Simulation summary

[PBE0-1/3] Cr2Br7Cl (space group Cm) (remark: another spin order may be lower): total magnetic moment per formula unit = 4.0 μB
[r2SCAN meta-GGA] TaTi2MgLiC2O3 (space group P2_1/m): net moment per formula unit = 0.00 μB
[r2SCAN meta-GGA] BaYZrPdAu (space group P4/nmm): total magnetic moment = 0.00 μB/formula unit
[r2SCAN+D4] Ge2Sb2Te5 (space group R-3m): net magnetic moment = 0.00 μB/formula unit
[r2SCAN+rVV10] Rh2CuKSe4 (space group Cmcm): net moment per formula unit = 0.00 μB
[HSE06 hybrid DFT] ZrCaLiNaF8 (space group C2): magnetic moment per formula unit = 0.00 μB
[r2SCAN+rVV10] AlW2Si3 (space group P3_112): magnetic moment per formula unit = 0.00 μB
[r2SCAN meta-GGA] AlTi6Mg (space group P-6m2): total magnetic moment per formula unit = 0.07 μB
[r2SCAN+U] Ni3HgMg2O6 (space group R-3m): net magnetic moment = 0.00 μB per formula unit
[r2SCAN+D4] HgBr2 (mercury(II) bromide) (space group Pnma): magnetic moment = 0.00 μB per formula unit
[DFT-LDA] GaMn2Ti (space group Fm-3m): total magnetic moment per formula unit = 2.88 μB
[r2SCAN+rVV10] CdHg3S4 (space group P-43m): total spin moment = 0.00 μB/formula unit
[r2SCAN+rVV10] KNaAu2Se2 (space group P21/m): total magnetic moment per formula unit = 0.00 μB
[r2SCAN+rVV10] V4SiSe4 (space group Pbam): magnetic moment = 0.00 μB per formula unit
[BLYP] MgZn2-type Fe2Sc: net magnetic moment = 2.71 μB per formula unit
[r2SCAN+rVV10] RbOH·2H2O (space group P4mm): net moment = 0.00 μB/formula unit